Computed values

- monoclinic HfTi2O in C2/c: r2SCAN, harmonic, at constant volume molar heat capacity at constant volume at 298 K (harmonic, r²SCAN) 86.4 J/(mol K)